First-principles data

We ran r2SCAN on ThIrAl [P-62m] and found that its net magnetic moment μ is 0.00 μB per atom.
When Heusler ZrCu2Al [Fm-3m] is calculated with PBEsol, the density of states within about 0.2 eV of the Fermi energy is 0.311 states/eV per atom, the Fermi-surface average of v_F is 7.181 10⁵ m/s, the directionally averaged bare plasma frequency is 5.359 eV and the direction-averaged ρλ is 12.11 10⁻¹⁶ Ω m².